Simulation summary

r²SCAN predicts that TaZn3Ga3 (R-3m, #166) has a plasma frequency ωp of 5.77 eV, a root-mean-square Fermi velocity of 10.5 ×10⁵ m/s, a ρ0 × λ of 15.8 ×10⁻¹⁶ Ω m², a minimum plasma frequency of 5.03 eV, a largest principal value of ωp of 6.10 eV and a ρλ product along the best axis of 14.3 ×10⁻¹⁶ Ω m². r²SCAN predicts that Fe5Al3 (Cmmm, #65) has a plasma frequency ωp of 5.13 eV, a root-mean-square Fermi velocity of 4.33 ×10⁵ m/s, a ρ0 × λ of 10.9 ×10⁻¹⁶ Ω m², a minimum plasma frequency of 4.80 eV, a largest principal value of ωp of 5.63 eV and a ρλ product along the best axis of 10.1 ×10⁻¹⁶ Ω m². r²SCAN predicts that Ba2Y3Sn4 (P2_1/c, #14) has a plasma frequency ωp of 0.77 eV, a root-mean-square Fermi velocity of 1.97 ×10⁵ m/s, a ρ0 × λ of 186 ×10⁻¹⁶ Ω m², a minimum plasma frequency of 0.52 eV, a largest principal value of ωp of 0.97 eV and a ρλ product along the best axis of 131 ×10⁻¹⁶ Ω m². r²SCAN predicts that Y3MgRuIr2Zn2 (Amm2, #38) has a plasma frequency ωp of 2.85 eV, a root-mean-square Fermi velocity of 4.13 ×10⁵ m/s, a ρ0 × λ of 28.1 ×10⁻¹⁶ Ω m², a minimum plasma frequency of 2.46 eV, a largest principal value of ωp of 3.27 eV and a ρλ product along the best axis of 23.6 ×10⁻¹⁶ Ω m². r²SCAN predicts that La4RhGa3 (Pmm2, #25) has a plasma frequency ωp of 2.51 eV, a root-mean-square Fermi velocity of 2.75 ×10⁵ m/s, a ρ0 × λ of 24.1 ×10⁻¹⁶ Ω m², a minimum plasma frequency of 1.92 eV, a largest principal value of ωp of 2.82 eV and a ρλ product along the best axis of 19.6 ×10⁻¹⁶ Ω m². r²SCAN predicts that MnNiAl2 (P4/mmm) has a plasma frequency ωp of 5.43 eV, a root-mean-square Fermi velocity of 5.62 ×10⁵ m/s, a ρ0 × λ of 10.2 ×10⁻¹⁶ Ω m², a minimum plasma frequency of 4.95 eV, a largest principal value of ωp of 6.27 eV and a ρλ product along the best axis of 9.65 ×10⁻¹⁶ Ω m². r²SCAN predicts that BaPd2Si2 (Cmcm, #63) has a plasma frequency ωp of 3.46 eV, a root-mean-square Fermi velocity of 6.39 ×10⁵ m/s, a ρ0 × λ of 27.2 ×10⁻¹⁶ Ω m², a minimum plasma frequency of 3.07 eV, a largest principal value of ωp of 3.76 eV and a ρλ product along the best axis of 24.9 ×10⁻¹⁶ Ω m². r²SCAN gives Ni6IrZn2 (C2/m, #12) a plasma frequency ωp of 3.78 eV, a root-mean-square Fermi velocity of 2.68 ×10⁵ m/s, a ρ0 × λ of 10.5 ×10⁻¹⁶ Ω m², a minimum plasma frequency of 2.81 eV, a largest principal value of ωp of 4.84 eV and a ρλ product along the best axis of 6.23 ×10⁻¹⁶ Ω m².